Simulation summary

Compound & Space group & Theory & Result \\
\hline
Pt$_{3}$Ni$_{2}$CuAl$_{6}$ & Cmmm & PET-OMat-S (machine-learned potential) & unit cell volume (Z = 2) 328.6 Å³ \\
Al$_{2}$Te$_{5}$ & C2/m & r2SCAN+rVV10 & cell volume V (14 atoms) 454.9 Å³ \\